Calculated properties

full-Heusler YPd2Sb by r2SCAN meta-GGA → abs. cross section per particle volume (small sphere in water, 400–700 nm) 21 μm²/μm³, abs. cross section per particle volume (small sphere in water, 700–1350 nm) 4.1 μm²/μm³